Simulation summary

Task: estimate the r2SCAN+rVV10 result for C9H9NO3S in No. 2.
Answer: C24 2.2 GPa, C25 1.2 GPa, C26 4.9 GPa, C34 -7.4 GPa, C35 0.3 GPa and C36 0.5 GPa

Task: estimate the rVV10 result for 1T-NbSe2 (+1.8% shear strain between [11-20] and [0001]).
Answer: minimum optical phonon frequency ω_min at the Γ point (imaginary modes negative) 139.9 1/cm

Task: estimate the HSE06 result for Rb2Yb2SbP in P4mm.
Answer: calculated bandgap 1.58 eV

Task: estimate the PBEsol result for the lithium nickel boride Li2Ni2B in No. 127.
Answer: cell volume per atom 10.8 Å^3/atom

Task: estimate the r2SCAN+rVV10 result for C24H20N6O2 in No. 2.
Answer: B/G 2.34, longitudinal sound velocity 4.15 km s⁻¹, shear wave velocity 2.17 km s⁻¹, mean acoustic wave velocity 2.42 km s⁻¹, Debye temp. 347 K and minimum lattice contribution to the thermal conductivity 1.1 W m⁻¹ K⁻¹

Task: estimate the r2SCAN result for Cs4K2CuSi2O8 in P42/mnm (at 300 K).
Answer: median free path ℓ of the phonons that carry heat 12 nm, thermal-conductivity-weighted median phonon group velocity 1.7 km s⁻¹ and median phonon lifetime (heat-carrying modes) 5.5 ps

Task: estimate the r2SCAN result for Y5Ni2Si in I4/mcm.
Answer: average Bader charge of Y 1.33 e, average Bader charge of Ni -2.01 e and average Bader charge of Si -2.48 e

Task: estimate the r2SCAN result for the calcium rhodium phosphide CaRh2P2 in No. 139.
Answer: σ_abs/V for a small spherical nanoparticle in water at λ = 400–700 nm 17 μm²/μm³ and σ_abs/V for a small spherical nanoparticle in water at λ = 700–1350 nm 4.9 μm²/μm³